Simulation summary

crystal; space group; theory; Sommerfeld coefficient [mJ/(mol K²)]
Ti5In; Cmmm; PBEsol+DMFT; 25.158